{"compound": "Zr4AgGa intermetallic", "space_group": "#97", "system": "-1.6% axial strain in the [100] direction", "method": "PBEsol", "wavenumber of the lowest-lying optical phonon at the Brillouin zone centre (negative if imaginary) [cm^-1]": 94.22}
{"compound": "AgAlGeS4", "space_group": "#82", "system": "for T = 600 K", "method": "r²SCAN", "50% thermal conductivity accumulation frequency at 100 nm grain size [cm^-1]": 38, "90% thermal conductivity accumulation frequency at 100 nm grain size [cm^-1]": 117}
{"compound": "Sc2PtCu2 intermetallic", "space_group": "#71", "method": "r²SCAN", "compression modulus [GPa]": 122}
{"compound": "RbNiPdF6", "space_group": "C2", "method": "r2SCAN+U", "calculated min. direct gap [eV]": 1.10}
{"compound": "titanium silver indium nitride (Ti4AgInN2)", "space_group": "#187", "method": "PET-OMat-S (machine-learned potential)", "volume per atom [Å³/atom]": 14.2}
{"compound": "niobium nitride (Nb2N)", "space_group": "#58", "measured": "Nb2N (phase not stated): formation enthalpy = -248.6 kJ/mol (298 K)", "method": "rev-vdW-DF2", "remark": "doubtful: it includes the strain energy of another functional's geometry", "formation energy from the elements [eV per atom]": -1.03}
{"compound": "Sc3Cu9Ga2 intermetallic", "space_group": "#71", "method": "r²SCAN", "plasma frequency [eV]": 4.25, "rms electron group velocity at EF [×10⁵ m/s]": 4.66, "bulk resistivity × electron mean free path [×10⁻¹⁶ Ω m²]": 13.5, "ωp,min [eV]": 3.72, "maximum plasma energy ħω_p [eV]": 4.95, "ρ0λ along the best axis [×10⁻¹⁶ Ω m²]": 10.0}
{"compound": "non-crystalline Li3.3O65Ge31.7", "method": "r2SCAN+rVV10", "remark": "a learned potential made the glass; the cells have voids; this method failed its lab check; its conductivities tend to be low", "600 K thermal conductivity by the Allen-Feldman (AF) method [W/(m K)]": 0.645}
{"compound": "BaSrMnWO6", "space_group": "#216", "system": "(100) surface plane, MnWO4-terminated, with O beneath, from the bulk band edges", "method": "HSE06", "conduction band minimum below the vacuum level [eV]": 2.70}
{"compound": "marcasite FeS2", "space_group": "Pnnm", "method": "r²SCAN", "iron phonon band centre [cm^-1]": 288, "sulfur phonon band centre [cm^-1]": 342}
{"compound": "MgIn2SiN4", "space_group": "I-42m", "method": "r²SCAN", "direction-averaged hole mass mh (harmonic mean) [mₑ]": 1.140, "Hill shear modulus [GPa]": 78.16, "Hill-averaged Young's modulus [GPa]": 201.8, "elastic stiffness coefficient c11 [GPa]": 237.8, "elastic stiffness coefficient c12 [GPa]": 114.3}
{"compound": "PbTiO3(100) [Pm-3m]/AlSb(100) [F-43m]", "method": "r2SCAN+rVV10", "smallest cross-interface atomic separation [Å]": 1.83}
{"compound": "Zn3MoN4", "space_group": "Pmn21", "system": "(001) surface, ending in 3 N over Zn3Mo, from the bulk band edges", "method": "HSE06", "E_vac − E_VBM [eV]": 7.05}
{"compound": "C10H13NO5", "space_group": "#2", "method": "r2SCAN + spin-orbit coupling", "VB spin splitting [meV]": 0.00, "α (VB spin splitting) [eV Å]": 0.00, "spin-orbit-induced spin splitting in the conduction band [meV]": 0.00, "SOC-induced spin-splitting parameter α (conduction band) [eV Å]": 0.00}
{"compound": "SnGePb4", "space_group": "Cm", "system": "-3% uniaxial strain along [010], other dimensions held", "method": "PBEsol", "calculated bandgap [eV]": 0.00}
{"compound": "LuTiO3Cl", "space_group": "#12", "method": "r²SCAN", "O 2p electron count per atom (filled states)": 4.9, "O 2p-band center vs. VBM (occupied states) [eV]": -2.04, "Cl 3p electron count per atom (filled states)": 5.4, "Cl 3p-band center vs. VBM (occupied states) [eV]": -1.68}
{"compound": "C18H12CrN3O2", "space_group": "#2", "method": "r2SCAN+rVV10", "net magnetization [Bohr magnetons per atom]": 0.03}
{"compound": "Ca2NiAu3Al4 intermetallic", "space_group": "#115", "method": "r²SCAN", "plasma frequency [eV]": 4.81, "rms electron group velocity at EF [×10⁵ m/s]": 6.11, "bulk resistivity × electron mean free path [×10⁻¹⁶ Ω m²]": 13.5, "ωp,min [eV]": 2.57, "maximum plasma energy ħω_p [eV]": 5.61, "ρ0λ along the best axis [×10⁻¹⁶ Ω m²]": 10.1}
{"compound": "beryllium zinc sulfide (BeZn3S4)", "space_group": "#215", "method": "PET-OMat-S+D3(BJ) (machine-learned potential)", "compression modulus [GPa]": 81}
{"compound": "Pu3I7Cl", "space_group": "P3m1", "method": "r2SCAN+rVV10", "hull distance [meV atom⁻¹]": 36, "atomization energy per atom [eV per atom]": 3.59, "D_calc [g/cm3]": 5.89, "formation enthalpy with spin-orbit coupling [eV per atom]": -1.478}
{"compound": "NaAgCdSe2", "space_group": "P3m1", "method": "r2SCAN+rVV10", "in-plane (ab) electron effective mass [mₑ]": 0.11, "electron effective mass along [001] [mₑ]": 0.15}
{"compound": "La3Rh2PdIn3 intermetallic", "space_group": "#189", "method": "r²SCAN", "compression modulus [GPa]": 88}
{"compound": "scandium iridium germanide (ScIrGe)", "space_group": "#189", "method": "r²SCAN", "volume per atom [Å³/atom]": 16.4}
{"compound": "titanium zirconium carbide (Ti4ZrC4)", "space_group": "#87", "method": "MACE-MPA-0 (machine-learned potential)", "elastic stiffness coefficient c44 [GPa]": 134.2, "Poisson's ratio (Voigt–Reuss–Hill average)": 0.229, "aggregate compressional wave velocity VP [km/s]": 8.876, "polycrystalline shear wave velocity [km/s]": 5.264, "Debye temperature (elastic) [K]": 760.8}
{"compound": "HfRh6In5 intermetallic", "space_group": "#65", "method": "r²SCAN", "Hf 5d electron count per atom (filled states)": 2.8, "band center ε_5d − EF of occupied Hf states [eV]": -3.38, "Rh 4d electron count per atom (filled states)": 8.5, "band center ε_4d − EF of occupied Rh states [eV]": -2.67, "In 5s electron count per atom (filled states)": 1.0, "band center ε_5s − EF of occupied In states [eV]": -7.02}
{"compound": "Ca2BiMnO6", "space_group": "Cmc21", "method": "r2SCAN+U", "rms displacement of Mn along the a axis at 298 K [Å]": 0.089, "b-axis RMS displacement of Mn at 298 K [Å]": 0.083, "square root of the c-axis mean-square displacement (MSD) of Mn at 298 K [Å]": 0.072, "rms displacement of O along the a axis at 298 K [Å]": 0.105, "b-axis RMS displacement of O at 298 K [Å]": 0.110, "square root of the c-axis mean-square displacement (MSD) of O at 298 K [Å]": 0.096}
{"compound": "TmIn3(100) [Pm-3m]/Rb2PbCl6(100) [Fm-3m]", "method": "r2SCAN+rVV10", "smallest cross-interface atomic separation [Å]": 2.63, "interfacial dipole [eV]": -0.77}
{"compound": "lanthanum zinc titanium oxide (LaZn3Ti4O12)", "space_group": "#204", "method": "r2SCAN+U", "La 5d electron count per atom (filled states)": 1.1, "band center ε_5d − EF of occupied La states [eV]": -5.85, "La 4f electron count per atom (filled states)": 0.2, "band center ε_4f − EF of occupied La states [eV]": -4.66, "Zn 3d electron count per atom (filled states)": 9.9, "band center ε_3d − EF of occupied Zn states [eV]": -7.75}
{"compound": "PdSeO3", "space_group": "#11", "system": "substitutional Cl impurity at the O site (Cl_O), 4f site at (0.3, 0.54, 0.29)", "method": "r2SCAN+rVV10 with HSE06 band edges", "remark": "further charges may be stable", "emission FWHM at 300 K for electron capture in charge state +1 [eV]": 0.44}
{"compound": "strontium bismuth vanadium oxide (Sr2BiVO6)", "space_group": "#36", "method": "r2SCAN + spin-orbit coupling", "VB spin splitting [meV]": 1, "spin-orbit-induced spin splitting in the conduction band [meV]": 14}
{"compound": "thallium copper palladium fluoride (Tl3Cu2PdF9)", "space_group": "#164", "method": "r²SCAN", "spin polarization at EF [%]": -100}
{"compound": "hexagonal La2O3", "space_group": "P-3m1", "system": "Hf on La's site next to Si on La's site", "method": "HSE06", "remark": "the host may rearrange around Hf_La–Si_La(0)", "association energy (positive means attraction) for Hf_La⁺¹ + Si_La⁻¹ -> (Hf_La-Si_La)⁰ [eV]": 0.70}